{"formula": "hexagonal La3RuTl", "sg": "#176", "xc": "DFT-r2SCAN", "DOS at the Fermi level (SOC included) [per eV per atom]": 0.32}
{"formula": "orthorhombic CuTa2S4", "sg": "#31", "xc": "DFT-r2SCAN", "crystallographic density Dx [g cm⁻³]": 7.28, "energy relative to competing phases [meV per atom]": -4, "E_coh [eV/atom]": 5.61, "total DOS at the Fermi energy [per eV per atom]": 0.28}
{"formula": "Ni3Zn", "sg": "I4/mmm", "case": "(110) surface", "xc": "DFT-r2SCAN", "surface formation energy [J m-2]": 2.16}
{"formula": "orthorhombic Y4Pt4O13", "sg": "#44", "case": "temperature: 300, grain: 50", "xc": "Boltzmann equation in PET-MAD, on a structure that the potential relaxed and DFT didn't", "orientationally averaged lattice thermal conductivity κ_lat with grain-boundary scattering (d = 50 nm, T = 300 K, ML potential, BTE) [W/m-K]": 3.86}
{"formula": "tetragonal Rb2AuBr5", "sg": "#107", "xc": "r2SCAN+rVV10", "effective hole mass parallel to the ab plane [mₑ]": 0.82, "effective hole mass along the crystallographic c axis [mₑ]": 2.9}
{"formula": "cubic Mn4AuS8", "sg": "#216", "xc": "DFT-r2SCAN", "magnetic moment [Bohr magnetons per atom]": 1.00}
{"formula": "C4H9NO4S", "sg": "Pc", "xc": "r2SCAN with spin–orbit coupling", "spin-splitting energy ΔE (VB) [meV]": 0.00, "spin-orbit-induced spin splitting in the conduction band [meV]": 0.00}
{"formula": "tetragonal ordered CaIrGe0.5Si0.5", "sg": "#99", "xc": "DFT-r2SCAN", "electronic DOS at the Fermi energy [per eV per atom]": 0.49}
{"formula": "cubic HfRhIrAl", "sg": "#216", "xc": "DFT-r2SCAN", "R(450 nm) [%]": 32, "R(550 nm) [%]": 46, "R(633 nm) [%]": 49, "R(650 nm) [%]": 48}
{"formula": "Tl2In2SnI6", "sg": "C2/m", "xc": "r2SCAN+rVV10", "Vzz at the Sn nucleus [×10²¹ V/m²]": 1.04, "EFG asymmetry parameter η at the Sn site": 0.49}
{"formula": "bixbyite Sc2O3", "case": "aluminum–aluminum complex (Al_Sc–Al_Sc)", "xc": "DFT-HSE06", "acceptor ionization energy (−/0) [eV]": 5.57, "(−/0) CTL below the CBM [eV]": 0.13}
{"formula": "tetragonal DySe2", "sg": "#129", "xc": "DFT-r2SCAN", "imaginary part of the interband dielectric function at 0.5 eV": 2.2, "imaginary part of the interband dielectric function at 0.75 eV": 0.73, "imaginary part of the interband dielectric function at 1 eV": 0.50, "imaginary part of the interband dielectric function at 1.25 eV": 0.69, "imaginary part of the interband dielectric function at 1.5 eV": 0.89, "imaginary part of the interband dielectric function at 2 eV": 1.6}
{"formula": "tetragonal CaLa2Mg5", "sg": "#139", "xc": "DFT-r2SCAN", "bulk elastic modulus [GPa]": 32}
{"formula": "cubic ordered AlSb0.75As0.25", "sg": "#215", "xc": "r2SCAN with spin–orbit coupling", "remark": "The undoped crystal's own electrons and holes change the coefficient by 10 μV/K or more up to 10¹⁸ per cm³ at 900 K, and the second set's often at heavier doping and lower temperature too. Those values hang on the gap, and on giving electrons and holes the same relaxation time. r2SCAN usually makes a gap too narrow. HSE06 gives these bands a gap of 1.23 eV", "600 K thermoelectric power (TEP) without doping [μV K⁻¹]": -287, "900 K thermoelectric power (TEP) without doping [μV K⁻¹]": -182}
{"formula": "orthorhombic MgNi2Si2", "sg": "#63", "xc": "DFT-HSE06", "remark": "doubtful: it includes the strain energy of another functional's geometry", "formation energy [eV/atom]": -0.44}
{"formula": "rhombohedral Ru3Al4", "sg": "#166", "xc": "MS2", "remark": "doubtful: it includes the strain energy of another functional's geometry", "formation energy [eV/atom]": -0.48}
{"formula": "tetragonal VMo2Rh9", "sg": "#123", "xc": "DFT-r2SCAN", "formation energy [eV/atom]": -0.27}
{"formula": "monoclinic Zn2Sn3O8", "sg": "#12", "xc": "DFT-HSE06", "theoretical Eg (direct) [eV]": 3.25}
{"formula": "Na2RhNpSe4", "sg": "P2/m", "xc": "DFT-HSE06", "theoretical Eg (direct) [eV]": 0.86}
{"formula": "monoclinic ordered CdPbAs0.5PSb0.5", "sg": "#5", "xc": "DFT-r2SCAN", "unit cell dimension a [angstrom]": 13.91, "b-axis lattice constant [angstrom]": 6.153, "cell parameter along the c axis [angstrom]": 6.253, "crystallographic density Dx [g cm⁻³]": 6.222, "average nearest-neighbor distance [angstrom]": 2.641, "lattice angle β of the conventional cell [°]": 116.5}
{"formula": "amorphous (Ga2O3)0.835(MgO)0.165", "xc": "DFT-r2SCAN", "remark": "a learned potential made the glass", "static relative permittivity": 10.900}
{"formula": "monoclinic Ge5C3", "sg": "#8", "xc": "DFT-r2SCAN", "remark": "without LO-TO splitting", "maximum zone-center phonon frequency (no LO-TO splitting) [cm-1]": 886}
{"formula": "monoclinic ZrTeO5", "sg": "#15", "xc": "DFT-r2SCAN", "G [GPa]": 109, "elastic modulus (E) [GPa]": 277, "Poisson's ratio (μ)": 0.27, "crystallographic density Dx [g cm⁻³]": 5.61, "bulk modulus [GPa]": 202, "universal anisotropy index (5G_V/GR + KV/KR − 6)": 2.3}
{"formula": "Rh(111) on ZrN(001) (rock salt structure)", "xc": "r2SCAN+rVV10", "work of separation W_sep [J m-2]": 3.78, "adhesion work (no more than twice the surface energy of the metal) [J m-2]": 3.78, "Young contact angle θY [°]": 65.4, "interface distance d_int [angstrom]": 2.37}
{"formula": "monoclinic Hf2W3Si4", "sg": "#14", "xc": "DFT-r2SCAN", "optical dielectric constant (real part, 633 nm)": -1.4, "imaginary permittivity ε″ at 633 nm": 20}
{"formula": "orthorhombic LiIn2Al3S8", "sg": "#44", "xc": "r2SCAN+rVV10", "theoretical Eg (direct) [eV]": 1.80}
{"formula": "Ba2Pt6SiP", "sg": "R-3m", "xc": "DFT-r2SCAN", "imaginary part of the interband dielectric function at 3 eV": 13, "imaginary part of the interband dielectric function at 5 eV": 5.5}
{"formula": "tetragonal ordered Mg0.2Hg0.8O", "sg": "#87", "xc": "DFT-r2SCAN", "cell volume per atom [Å^3/atom]": 13.7}
{"formula": "monoclinic Sc4Cr2Si3C3", "sg": "#15", "xc": "DFT-r2SCAN", "number of electrons in occupied 3d states per Sc atom": 1.9, "number of electrons in occupied 3d states per Cr atom": 5.0, "occupied Cr 3d band center relative to the Fermi level [eV]": -2.39, "number of electrons in occupied 3p states per Si atom": 3.0, "number of electrons in occupied 2p states per C atom": 3.3, "occupied C 2p band center relative to the Fermi level [eV]": -2.99}
{"formula": "Mg4Au5Cu", "sg": "P4/mmm", "xc": "DFT-PBEsol", "bulk elastic modulus [GPa]": 103}
{"formula": "monoclinic Y3CuSe2", "sg": "#12", "xc": "DFT-r2SCAN", "nearest-neighbour Y–Cu distance [angstrom]": 2.82, "nearest-neighbour Y–Se distance [angstrom]": 2.88}
{"formula": "tetragonal LiScO2", "sg": "#141", "xc": "DFT-r2SCAN", "conduction-band effective mass [mₑ]": 0.75}